Simulation summary

L12 InPt3 (111) surface by RPA, on RPBE's structures -> RPA adsorption energy of CO -1.37 eV
rock-salt NTi (100) surface (space group No. 225), sites: 1 by RPA, on RPBE's structures -> RPA adsorption energy of CO -0.41 eV
GaGeNi (111) surface (space group No. 216) by RPA, on RPBE's structures -> RPA adsorption energy of CO -0.91 eV